First-principles data

PBEsol+D3(BJ) run on wurtzite GaP finished: cell volume V = 79.75 Å³, number of formula units Z = 2, volume per atom = 19.94 Å³
PET-MAD-S 1.6 (machine-learned potential) run on Ge3MoSi3W2 in C2 finished: cell volume V (Z = 2) = 253.6 Å³
GFN1-xTB (tight binding) run on AlB5N6 in P-62m finished: cell volume V = 124.8 Å³, number of atoms in the cell = 12, volume per atom = 10.40 Å³
DFT-r2SCAN run on Ge2Mn3 in R-3m (remark: doubtful) finished: cell volume V (hexagonal axes, Z = 6) = 444.8 Å³, volume per atom = 14.83 Å³